[HSE06 hybrid DFT] Cu2ZnGeTe4 (space group I-42m), Ir substituting for Zn, 1 in 5 (remark: doubtful: it includes the strain energy of another functional's geometry): substitution energy = 2.7 eV
[HSE06+SOC] AgCuS (copper silver sulfide) (space group Cmcm, orthorhombic), positive charge carriers (holes): Seebeck coefficient S at T = 600 K and doping concentration 1e+18 cm⁻³ = 549 uV/K, Seebeck coefficient S at T = 600 K and doping concentration 1e+19 cm⁻³ = 353 uV/K, Seebeck coefficient S at T = 600 K and doping concentration 1e+20 cm⁻³ = 176 uV/K, Seebeck coefficient S at T = 600 K and doping concentration 1e+21 cm⁻³ = 86 uV/K
[r2SCAN meta-GGA] IrNb4S8 (space group P63/mmc): density of states at the Fermi level = 0.23 per eV per atom
[HSE06 hybrid DFT] EuNiSi2 (space group Cmcm) (remark: not the ground state): calculated band gap E_g = 0.0 eV
[HSE06 hybrid DFT] m-hafnium(IV) oxide, niobium–yttrium complex (Nb_Hf–Y_Hf): spin magnetic moment in the +1 charge state = 1 Bohr magnetons, spin magnetic moment in the 0 charge state = 0 Bohr magnetons, spin magnetic moment in the -1 charge state = 1 Bohr magnetons, spin magnetic moment in the -2 charge state = 2 Bohr magnetons
[r2SCAN meta-GGA] CrFeTiV (space group P4mm, tetragonal): absorptive part of the interband relative permittivity at 0.5 eV = 33, absorptive part of the interband relative permittivity at 0.75 eV = 33, absorptive part of the interband relative permittivity at 1 eV = 35, absorptive part of the interband relative permittivity at 1.25 eV = 29, absorptive part of the interband relative permittivity at 1.5 eV = 30, absorptive part of the interband relative permittivity at 2 eV = 23
[r2SCAN meta-GGA] F11Nb2Sn (space group Ibam, orthorhombic): spin polarisation of the current = 100 %
[r2SCAN meta-GGA] ErCuSi (space group P63/mmc): principal component of the electric field gradient at the copper site = 7.14 ×10²¹ V/m², Cu-site field-gradient asymmetry parameter = 0.00, abs(C_Q) for Cu = 38.0 MHz, Cu NQR frequency ν_NQR (highest line) = 19.0 MHz, principal component of the electric field gradient at the silicon site = 0.48 ×10²¹ V/m², Si-site field-gradient asymmetry parameter = 0.00
[r2SCAN meta-GGA] Mn2NiCuN (space group P4/mmm): principal component of the electric field gradient at the manganese site = -8.50 ×10²¹ V/m², Mn-site field-gradient asymmetry parameter = 0.19, abs(C_Q) for Mn = 67.8 MHz, Mn NQR frequency ν_NQR (highest line) = 20.2 MHz, principal component of the electric field gradient at the copper site = -0.63 ×10²¹ V/m², Cu-site field-gradient asymmetry parameter = 0.00
[SevenNet-0 (machine-learned potential)] Na2HgF4 (space group C2/m) (remark: without LO-TO splitting): maximum zone-center phonon frequency (no LO-TO splitting) = 397 cm-1
[r2SCAN meta-GGA] Ca3MgPd3 (space group Cmcm, orthorhombic): real part of the dielectric constant at a wavelength of 633 nm = -6.9, dielectric loss factor ε″ at 633 nm wavelength = 7.6
[r2SCAN meta-GGA] Cu2HfNbSn4 (space group P4mm, tetragonal): absorptive part of the interband relative permittivity at 3 eV = 19, absorptive part of the interband relative permittivity at 5 eV = 13
[GGA-PBEsol] BC4CsN4 (space group I41/a, tetragonal), neutral cesium vacancy (V_Cs), 40-atom cell: net magnetic moment of the simulation cell (spin only) = 0.998 Bohr magnetons, largest local spin magnetic moment μ_spin = 0.026 Bohr magnetons
[r2SCAN meta-GGA] BrO4Y3 (space group Cmcm, orthorhombic), at 600 K: κ_ph = 3.1 W/m·K, isotopically pure κ_ph = 3.1 W/m·K, lattice thermal conductivity at a crystallite size of 100 nm = 2.6 W/m·K, lattice thermal diffusivity = 1.4 mm²/s, constant-volume heat capacity = 2.27 MJ/(m³ K), heat-capacity-weighted mean anharmonic linewidth relative to frequency (%) = 3.3
[r2SCAN meta-GGA] F5InZr (space group C2/c, monoclinic): Zr–F nearest-neighbor distance = 1.98 Å, In–F nearest-neighbor distance = 2.48 Å
[r2SCAN meta-GGA] Ba2YRuO6 (barium yttrium ruthenium oxide) (space group Fm-3m, cubic): calculated band gap E_g = 0.9 eV
[r2SCAN meta-GGA] BiO8RbSe2 (space group R-3, rhombohedral): electron effective mass = 0.67 m_0
[r2SCAN+rVV10] Ag2GeHgSSe3 (space group Cm, monoclinic): ΔE_hull = 24 meV per atom, cohesive energy per atom = 3.02 eV/atom, ρ_calc = 6.30 g/cm³, DFT+SOC formation energy = -0.235 eV/atom
[r2SCAN meta-GGA] ordered Zr0.5Ti0.5W2 (space group F-43m, cubic): Zr 4d partial density of states at the Fermi level per eV per Zr atom = 0.26, Ti 3d partial density of states at the Fermi level per eV per Ti atom = 0.40, W 5d partial density of states at the Fermi level per eV per W atom = 0.33
[r2SCAN meta-GGA] NbRh2 (space group Cmmm, orthorhombic): average Bader charge of Nb = 1.36 e, average Bader charge of Rh = -0.68 e
[r2SCAN meta-GGA] Ir3LaSi2 (space group Imma, orthorhombic): unscreened plasma energy of the conduction electrons = 3.38 eV, lowest bare plasma energy over all polarisations = 2.44 eV, energy of the lowest-lying plasmon = 16.56 eV, total solar absorptance of an opaque surface = 48 %, visible light transmittance of a 10 nm film = 23 %, width of the hyperbolic region = 0.21 eV
[r2SCAN meta-GGA] Ti4GeSi7 (space group P-1), at 600 K: median mean free path Λ of thermal energy carriers = 19 nm, v_median of heat-carrying phonons = 4.0 km s⁻¹, median relaxation time τ of the heat carriers = 4.6 ps
[r2SCAN meta-GGA] CuO6PdTe (space group C2/c, monoclinic), at 300 K: median mean free path Λ of thermal energy carriers = 43 nm, v_median of heat-carrying phonons = 3.2 km s⁻¹, median relaxation time τ of the heat carriers = 13 ps
[r2SCAN meta-GGA] CGa6Ta10 (space group P-31m, trigonal): number of 2p electrons per carbon atom in filled states = 3.3, centroid of the occupied C 2p PDOS (E_F = 0) = -4.37 eV